Calculated properties

Q: What does SevenNet-l3i5 (machine-learned potential) give for rhombohedral ScLaO3 in R32?
A: The unit cell volume (hexagonal axes) is 439.4 Å³ and the number of atoms in the cell is 30.

Q: What does SevenNet-0 (machine-learned potential) give for Y2AlN3 in P63mc?
A: The unit cell volume is 193.1 Å³ and the number of atoms in the cell is 12.

Task: estimate the revPBE result for ScAlO3 in R3c.
Answer: unit cell volume (hexagonal axes) 308.2 Å³ and number of formula units Z 6

Q: What does r2SCAN give for IrCoSi2 in P21?
A: The unit cell volume is 96.30 Å³ and the number of formula units Z is 2.

Task: estimate the r2SCAN result for rhombohedral Be3Ti5Ta2N9 in R3m.
Answer: unit cell volume (hexagonal axes, Z = 3) 515.3 Å³

Q: What does r2SCAN give for orthorhombic ordered Hf0.25Zr0.25Ti0.5O2 in C222?
A: The unit cell volume is 306.8 Å³ and the number of atoms in the cell is 24.

Task: estimate the r²SCAN+U result for orthorhombic dicalcium cuprate in Immm.
Answer: unit cell volume 149.2 Å³ and number of formula units Z 2

Q: What does HSE06 give for tetragonal MgCuZnCdSe4 in I-4?
A: The unit cell volume (16 atoms) is 395.0 Å³.

Q: What does r2SCAN give for Mg2Zn2SeTe3 in P-4m2?
A: The unit cell volume (8 atoms) is 235.3 Å³.

Q: What does PET-OMat-S (machine-learned potential) give for tetragonal CeAu4ZnGa in P42/mmc?
A: The unit cell volume (Z = 2) is 277.4 Å³.

Task: estimate the r²SCAN+D3(BJ) result for orthorhombic germanium monotelluride in Cmcm.
Answer: unit cell volume (8 atoms) 247.1 Å³

Q: What does r2SCAN give for B3 beryllium selenide?
A: The unit cell volume is 137.6 Å³ and the number of formula units Z is 4.

Task: estimate the N12 result for monoclinic In5GaAsPSb4 in Cm.
Answer: unit cell volume 739.8 Å³, number of formula units Z 2 and volume per atom 30.82 Å³

Task: estimate the r²SCAN+U result for monoclinic KGaV2O7 in P21.
Answer: unit cell volume 390.1 Å³, number of atoms in the cell 22 and volume per atom 17.73 Å³

Task: estimate the r2SCAN result for tetragonal RuRh2 in I4/mmm.
Answer: unit cell volume 81.88 Å³ and number of atoms in the cell 6

Q: What does PBEsol give for LaCr2Ga2 in I4/mmm?
A: The unit cell volume (10 atoms) is 186.9 Å³ and the volume per atom is 18.69 Å³.

Task: estimate the r2SCAN result for tetragonal NbRu4Sn3 in I4/mmm.
Answer: unit cell volume (16 atoms) 260.6 Å³

Q: What does MACE-MPA-0 (machine-learned potential) give for monoclinic V8AlGe2 in C2/m?
A: The unit cell volume (Z = 2) is 300.2 Å³.

Q: What does r2SCAN give for rhombohedral FeCu2Al4 in R-3m?
A: The unit cell volume (hexagonal axes, Z = 3) is 284.5 Å³.

Q: What does rev-vdW-DF2 give for orthorhombic TiTaNbMo3 in Cmm2?
A: The unit cell volume is 195.7 Å³ and the number of formula units Z is 2.

Task: estimate the r2SCAN result for rhombohedral Ba2Ac6N7 in R-3m.
Answer: unit cell volume (hexagonal axes, Z = 3) 1077 Å³ and volume per atom 23.94 Å³

Task: estimate the r2SCAN result for tetragonal LaMg4Tl2 in P42/mnm.
Answer: unit cell volume 356.2 Å³, number of atoms in the cell 14 and volume per atom 25.44 Å³

Q: What does PBEsol give for ZrC in P63mc?
A: The unit cell volume (Z = 4) is 116.8 Å³ and the volume per atom is 14.59 Å³.

Task: estimate the r2SCAN result for rhombohedral Ba4As2HBr in R-3m.
Answer: unit cell volume (hexagonal axes) 852.4 Å³, number of formula units Z 3 and volume per atom 35.52 Å³

Q: What does MACE-MPA-0+D3(BJ) (machine-learned potential) give for rhombohedral ordered Bi2S1.5Te1.5 in R3m?
A: The unit cell volume (hexagonal axes, 30 atoms) is 886.9 Å³.

Task: estimate the r²SCAN+D4 result for cubic antimony(III) oxide in Fd-3m.
Answer: unit cell volume (80 atoms) 1363 Å³

Task: estimate the r2SCAN result for rhombohedral AlGe2As3 in R3m.
Answer: unit cell volume (hexagonal axes, Z = 3) 410.6 Å³

Q: What does PBE give for Ir2HfGe in P63/mmc?
A: The unit cell volume is 135.0 Å³ and the number of formula units Z is 2.

Task: estimate the PET-OMAD-S (machine-learned potential) result for trigonal YCuTe2 in P3m1.
Answer: unit cell volume 108.7 Å³ and number of formula units Z 1

Task: estimate the r2SCAN result for rhombohedral thorium oxysulfide in R-3m.
Answer: unit cell volume (hexagonal axes) 405.2 Å³, number of formula units Z 6 and volume per atom 22.51 Å³

Task: estimate the rev-vdW-DF2 result for rhombohedral Zr3NbSe8 in R-3m.
Answer: unit cell volume (hexagonal axes) 895.1 Å³, number of formula units Z 3 and volume per atom 24.86 Å³

Q: What does PET-OMat-S (machine-learned potential) give for hexagonal MgAuAs in P63/mmc?
A: The unit cell volume is 120.7 Å³, the number of atoms in the cell is 6 and the volume per atom is 20.11 Å³.